Computed values

| crystal | space group | method | result |
|---|---|---|---|
| HfTa3P4 | Pm-3m | r2SCAN-L | unit-cell volume (8 atoms) 132.5 Å³; volume per atom 16.56 Å³ |
| TiSnS2Se2 | P-3m1 | r2SCAN+D3(BJ) | volume of the unit cell 136.4 Å³; number of formula units Z 1 |